Calculated properties

Task: estimate the r2SCAN+U result for CaVF5 [C2/c, monoclinic].
Answer: unit cell volume (Z = 4) 406.3 Å³ and volume per atom 14.51 Å³

Task: estimate the DFT (PBEsol) result for LaMn2Ge2 [I4/mmm, tetragonal].
Answer: unit cell volume 174.5 Å³, number of atoms in the cell 10 and volume per atom 17.45 Å³

Task: estimate the WC result for RhNiCu2 [Fm-3m, cubic].
Answer: conventional cell volume (Z = 4) 191.4 Å³

Task: estimate the r2SCAN meta-GGA result for Y6Co6Ni16Zn [Fm-3m].
Answer: cell volume V 1636 Å³ and number of formula units Z 4

Task: estimate the r2SCAN+rVV10 result for La3Pt4In7 [C2/m, monoclinic].
Answer: cell volume 639.2 Å³ and number of formula units Z 2

Task: estimate the r2SCAN+rVV10 result for CdI2-type GeI2 [P-3m1].
Answer: unit cell volume (3 atoms) 106.5 Å³

Task: estimate the EAM (force field) result for TiPt5 [Cmmm, orthorhombic].
Answer: unit cell volume 184.0 Å³ and number of atoms in the cell 12

Q: What does HSE06 hybrid DFT give for Pb2ZnSnTe4 [R-3m, rhombohedral]?
A: The volume of the conventional unit cell (hexagonal axes, Z = 3) is 745.0 Å³.

Task: estimate the HSE06 hybrid DFT result for NaAlSnS4 [I-4, tetragonal].
Answer: cell volume V 366.9 Å³ and number of formula units Z 2

Task: estimate the r2SCAN meta-GGA result for YCo2Ge2 [I4/mmm, tetragonal].
Answer: unit cell volume 155.2 Å³, number of formula units Z 2 and volume per atom 15.52 Å³

Task: estimate the PET-OMat-S (machine-learned potential) result for pyrite-type zinc diselenide [Pa-3, cubic].
Answer: volume of the conventional unit cell 259.6 Å³, number of atoms in the cell 12 and volume per atom 21.64 Å³

Q: What does DFT (PBEsol) give for K2ZrTaO6 [Fm-3m, cubic]?
A: The volume of the unit cell is 542.1 Å³ and the number of atoms in the cell is 40.

Q: What does r2SCAN+SOC give for ordered HfGa0.5Al1.5 [R-3m, rhombohedral]?
A: The unit cell volume (hexagonal axes, 18 atoms) is 303.3 Å³ and the volume per atom is 16.85 Å³.

Q: What does r2SCAN meta-GGA give for Na3CuNb4O12 [P-1, triclinic]?
A: The unit-cell volume (40 atoms) is 505.2 Å³.

Task: estimate the r2SCAN meta-GGA result for Sc4HfAu5 [P4/mmm].
Answer: cell volume V (10 atoms) 193.8 Å³

Task: estimate the OFR2 result for GaV4S8 [F-43m, cubic].
Answer: unit cell volume (52 atoms) 879.3 Å³

Q: What does DFT (PBEsol) give for AlBNP [Cm]?
A: The cell volume V (Z = 4) is 189.1 Å³.

Task: estimate the SevenNet-l3i5 (machine-learned potential) result for M-YTaO4 [C2/c].
Answer: cell volume 303.4 Å³ and number of formula units Z 4

Q: What does AM05 give for Cr5Ge3 [I4/mcm]?
A: The volume of the unit cell is 391.4 Å³ and the number of formula units Z is 4.

Q: What does r2SCAN+SOC give for Ir3PtGa4 [P4/mmm, tetragonal]?
A: The cell volume V (Z = 1) is 113.1 Å³ and the volume per atom is 14.14 Å³.

Q: What does EAM (force field) give for hexagonal close-packed palladium?
A: The cell volume V (2 atoms) is 29.65 Å³ and the volume per atom is 14.82 Å³.

Task: estimate the PBE+D3(BJ) result for zinc(II) oxide (ZnO).
Answer: cell volume V 48.57 Å³ and number of formula units Z 2

Q: What does HSE06 hybrid DFT give for Y2CrN [R-3m]?
A: The unit cell volume (hexagonal axes, Z = 3) is 250.2 Å³ and the volume per atom is 20.85 Å³.

Task: estimate the r2SCAN+rVV10 result for CaScAu2 [Fm-3m, cubic].
Answer: conventional cell volume (16 atoms) 331.5 Å³ and volume per atom 20.72 Å³

Task: estimate the r2SCAN+rVV10 result for ZnIn2Po4 [I-4].
Answer: unit cell volume 504.3 Å³ and number of atoms in the cell 14

Task: estimate the DFT (PBEsol) result for YInGa2Al2N6 [Cm, monoclinic].
Answer: volume of the unit cell (24 atoms) 305.2 Å³

Task: estimate the mBEEF result for In4NAs3 [Amm2, orthorhombic].
Answer: conventional cell volume (16 atoms) 400.8 Å³

Task: estimate the HSE06 hybrid DFT result for beryllium telluride (BeTe) [P63mc, hexagonal].
Answer: volume of the unit cell 178.3 Å³ and number of formula units Z 4

Q: What does r2SCAN meta-GGA give for Ta3MoMn8 [P3m1]?
A: The volume of the unit cell (12 atoms) is 169.7 Å³.

Q: What does r2SCAN+rVV10 give for Ta3TeI4Br3 [P3m1, trigonal]?
A: The unit cell volume (11 atoms) is 330.8 Å³ and the volume per atom is 30.07 Å³.

Q: What does HSE06 hybrid DFT give for Li4OBr2 [I4/mmm, tetragonal]?
A: The volume of the unit cell (14 atoms) is 209.6 Å³.

Q: What does DFT (PBEsol) give for Fe3Pt6Mn2Ni [C2/m, monoclinic] (remark: not the ground state)?
A: The volume of the unit cell is 325.5 Å³, the number of formula units Z is 2 and the volume per atom is 13.56 Å³.